DFT results

Task: estimate the r²SCAN result for Al2Bi3In2P (P-4m2).
Answer: minimum optical phonon frequency ω_min at the Γ point (imaginary modes negative) 31.79 cm^-1, average linear CTE at 300 K 5.805 10⁻⁶/K, Grüneisen parameter at 300 K 0.659, heat capacity at 300 K under constant pressure 188.24 J/(mol K) and entropy S at T = 298.15 K 316.48 J/(mol K)

Task: estimate the r²SCAN result for Ni2AuIn (P4/mmm).
Answer: minimum optical phonon frequency ω_min at the Γ point (imaginary modes negative) 99.20 cm^-1, average linear CTE at 300 K 13.79 10⁻⁶/K, Grüneisen parameter at 300 K 2.438, heat capacity at 300 K under constant pressure 99.72 J/(mol K) and entropy S at T = 298.15 K 149.92 J/(mol K)

Task: estimate the r²SCAN result for CuPtY2 (Fm-3m).
Answer: minimum optical phonon frequency ω_min at the Γ point (imaginary modes negative) 64.25 cm^-1, average linear CTE at 300 K 12.32 10⁻⁶/K, Grüneisen parameter at 300 K 1.854, heat capacity at 300 K under constant pressure 101.00 J/(mol K) and entropy S at T = 298.15 K 180.80 J/(mol K)

Task: estimate the PET-OMAD-S (machine-learned potential) result for CuTa3 (Pm-3n).
Answer: minimum optical phonon frequency ω_min at the Γ point (imaginary modes negative) 73.44 cm^-1, average linear CTE at 300 K 7.921 10⁻⁶/K, Grüneisen parameter at 300 K 1.709, heat capacity at 300 K under constant pressure 98.00 J/(mol K) and entropy S at T = 298.15 K 163.44 J/(mol K)

Q: What does PBEsol give for GeO4Si (Cmmm)?
A: The minimum optical phonon frequency ω_min at the Γ point (imaginary modes negative) is 181.5 cm^-1, the average linear CTE at 300 K is 4.715 10⁻⁶/K, the Grüneisen parameter at 300 K is 1.194, the heat capacity at 300 K under constant pressure is 95.22 J/(mol K) and the entropy S at T = 298.15 K is 67.92 J/(mol K).

Task: estimate the r²SCAN result for ullmannite-type IrSSb.
Answer: minimum optical phonon frequency ω_min at the Γ point (imaginary modes negative) 109.6 cm^-1, average linear CTE at 300 K 6.433 10⁻⁶/K, Grüneisen parameter at 300 K 1.465, heat capacity at 300 K under constant pressure 68.40 J/(mol K) and entropy S at T = 298.15 K 83.79 J/(mol K)

Task: estimate the PBEsol result for TaNb (Fd-3m).
Answer: minimum optical phonon frequency ω_min at the Γ point (imaginary modes negative) 146.1 cm^-1, average linear CTE at 300 K 6.884 10⁻⁶/K, Grüneisen parameter at 300 K 1.725, heat capacity at 300 K under constant pressure 50.50 J/(mol K) and entropy S at T = 298.15 K 76.74 J/(mol K)

Task: estimate the PET-OMAD-S (machine-learned potential) result for Ge2Nb (I4/mmm).
Answer: minimum optical phonon frequency ω_min at the Γ point (imaginary modes negative) 160.0 cm^-1, average linear CTE at 300 K 10.79 10⁻⁶/K, basal-plane linear expansion coefficient α⊥ at 300 K 8.206 10⁻⁶/K, linear thermal expansion coefficient parallel to the c axis at 300 K 15.97 10⁻⁶/K, Grüneisen parameter at 300 K 1.820 and heat capacity at 300 K under constant pressure 72.09 J/(mol K)